Simulation summary

Crystal	Symmetry	Theory	Mean interband ε2 from 800 to 2500 nm
orthorhombic Ir6NbTi5	Immm	DFT-r2SCAN	30
orthorhombic Pt2Rh	Cmcm	DFT-r2SCAN	66
Cu3AsSe4	I-42m	DFT-r2SCAN	14
Y5MgZn4	P4/mmm	DFT-r2SCAN	23
tetragonal Nb5Si2Sb	I4/mcm	DFT-r2SCAN	39
rhombohedral Hf2CAs	R3m	DFT-r2SCAN	8.2
monoclinic Ga3Sc2Si2	C2/m	DFT-r2SCAN	40
monoclinic YCa5Se6	C2/m	r2SCAN+rVV10	0.10
monoclinic SnRhSb	P21/c	DFT-r2SCAN	18
tetragonal AlInCo2Fe2Ti2	P-4m2	DFT-r2SCAN	39
orthorhombic Al2InRhSc3Ge2	Amm2	DFT-r2SCAN	17
tetragonal Pt4Ru	I4/m	DFT-r2SCAN	119